DFT results

With r2SCAN+U, we obtain for SrNi2V2O8 in I41cd a maximum sphere-projected spin moment of 1.68 μ_B, a mean spin-splitting energy over the uppermost 1 eV of the occupied bands of 0.012 eV, an average spin splitting in the lowest 1 eV of unoccupied states of 0.013 eV and a min E(other magnetic orders) − min E(altermagnetic orders) of 0.0 meV per magnetic atom.
With r2SCAN+rVV10, we obtain for TcCl2F2 in Immm a maximum sphere-projected spin moment of 1.31 μ_B.
Calculations on Ti8TaNb6 in R-3 with r²SCAN yield a maximum sphere-projected spin moment of 0.38 μ_B.
Calculations on GdAlO3 perovskite in Pnma with r²SCAN yield a maximum sphere-projected spin moment of 6.86 μ_B and a min E(other magnetic orders) − min E(altermagnetic orders) of -0.9 meV per magnetic atom. Experiment gives it an ordered moment of 6.1 μB (for Gd, below 0.83 of the Néel temperature, neutron diffraction).
Calculations on VMoAs2 in Pmc21 with r²SCAN yield a maximum sphere-projected spin moment of 1.31 μ_B and a min E(other magnetic orders) − min E(altermagnetic orders) of -44 meV per magnetic atom.
With r2SCAN+U, we obtain for Zn2NiAsO6 in C2/c a maximum sphere-projected spin moment of 1.01 μ_B.
Calculations on Ba8AlSn2 in C2/m with r²SCAN yield a maximum sphere-projected spin moment of 0.28 μ_B.
Calculations on VPt12Zn3 in P4/mmm with r²SCAN yield a maximum sphere-projected spin moment of 1.19 μ_B.